First-principles data

- ScNiCsF₆ (Imma, no. 74): r2SCAN+U mean atoms-in-molecules (AIM) charge on Cs 0.95 e, mean atoms-in-molecules (AIM) charge on Ni 1.51 e, mean atoms-in-molecules (AIM) charge on Sc 2.25 e, mean atoms-in-molecules (AIM) charge on F -0.78 e